DFT results

[r2SCAN] PbSb [P4/mmm]: volume of the conventional unit cell = 62.79 Å³, number of formula units Z = 1, volume per atom = 31.39 Å³
[HSE12] Ca2La2CuAgP4 [Cm]: volume of the conventional unit cell (20 atoms) = 490.7 Å³
[MACE-MPA-0+D3(BJ) (machine-learned potential)] rhombohedral ScAuO2 (scandium gold oxide) [R-3m]: volume of the conventional unit cell (hexagonal axes, Z = 3) = 166.3 Å³, volume per atom = 13.86 Å³
[SevenNet-l3i5 (machine-learned potential)] CdZn2S2Te [P3m1]: volume of the conventional unit cell = 152.4 Å³, number of atoms in the cell = 6
[r²SCAN+rVV10] In3SbTe2 [Immm]: volume of the conventional unit cell = 346.1 Å³, number of formula units Z = 2
[LDA] tetragonal Mo-Ir-Al compound MoIr2Al [P4/mmm]: volume of the conventional unit cell (Z = 1) = 54.92 Å³
[r2SCAN] orthorhombic Ta-Ga compound TaGa [Cmmm]: volume of the conventional unit cell = 65.26 Å³, number of atoms in the cell = 4
[r2SCAN] PtPaO5 [C2/c]: volume of the conventional unit cell (28 atoms) = 385.6 Å³